DFT results

crystal & space group & system & theory & remark & result \\
\hline
TaNb4Se2S2 & C2/m & (001) surface, ending in Se over Nb & r2SCAN meta-GGA & - & work function Φ 3.60 eV \\
Ag2CuPO4 & P1 & - & r2SCAN meta-GGA & without LO-TO splitting & highest phonon wavenumber at q = 0 (without LO–TO splitting) 1035 1/cm \\
AlB2-type HfB2 & P6/mmm & (0001) surface & r2SCAN meta-GGA & on the Hf side of (0001), next to Hf & r²SCAN barrier height E_b for dissociative chemisorption of gaseous CH₄ 0.463 eV; r2SCAN transition-state energy for CH₄ dissociation 0.46 eV; r2SCAN dissociative adsorption energy of CH₄ (adjacent fragments) -1.59 eV \\
RbSrNb₂O₆ & #123 & - & r2SCAN meta-GGA & - & cell volume per atom 13.2 Å³ per atom \\
Y4Zn3Ga & R-3m & - & r2SCAN meta-GGA & - & ΔE_f -0.47 eV atom⁻¹ \\
HfTi₂ZnN & #123 & - & r2SCAN meta-GGA & - & ħω_p 3.13 eV; Fermi velocity v_F (rms) 3.20 ×10⁵ m/s; ρλ 17.6 ×10⁻¹⁶ Ω m²; ω_p,min 3.10 eV; max. plasma freq. 3.19 eV; electrical resistivity times electron mean free path (ρ·λ) for transport along the best axis 17.5 ×10⁻¹⁶ Ω m² \\
Pb5S2Se2Te & C2/m & - & DFT-LDA & - & theoretical min. direct gap 0.349 eV \\
CaYNi₂As₂ & #164 & - & r2SCAN meta-GGA & - & absorption cross section per unit volume of a small sphere in water from 400 to 700 nm 25 μm²/μm³; absorption cross section per unit volume of a small sphere in water from 700 to 1350 nm 8.7 μm²/μm³ \\
Y₃Ir₂Zn₉ & #71 & - & r2SCAN meta-GGA & - & DOS at the Fermi level 0.58 per eV per atom \\
Ba2V3O9 & P21 & (100) surface, ending in O (out of 3 O) over 2 O (out of 3 O) and V & r2SCAN meta-GGA & - & theoretical band gap at the surface 0.98 eV \\
Y2OSeF2 & P63/m & - & r2SCAN meta-GGA & - & ΔE_f -3.73 eV atom⁻¹ \\
CaPd₂Sn₂ & #129 & - & r2SCAN meta-GGA & - & Im ε_inter at ħω = 0.5 eV 50; Im ε_inter at ħω = 0.75 eV 59; Im ε_inter at ħω = 1 eV 33; Im ε_inter at ħω = 1.25 eV 28; Im ε_inter at ħω = 1.5 eV 19; Im ε_inter at ħω = 2 eV 8.4 \\
MgCd2HgTe4 & R3m & (11-20) surface, 6.9 Å film & HSE06 hybrid DFT & - & theoretical min. direct gap 2.153 eV \\
orthorhombic lead antimonate & #46 & - & GGA-PBEsol & - & ΔE_f -1.39 eV atom⁻¹ \\
CaWON2 & P1 & electrons & HSE06 + spin-orbit coupling & - & Seebeck coefficient α for a doping density of 1e+18/cm³ at 600 K -614 μV K⁻¹; Seebeck coefficient α for a doping density of 1e+19/cm³ at 600 K -417 μV K⁻¹; Seebeck coefficient α for a doping density of 1e+20/cm³ at 600 K -230 μV K⁻¹; Seebeck coefficient α for a doping density of 1e+21/cm³ at 600 K -72 μV K⁻¹ \\
ScHfFe₂ & #123 & - & r2SCAN meta-GGA & - & spectral position of the reflectivity minimum 470 nm; reflectance at the dip 46 % \\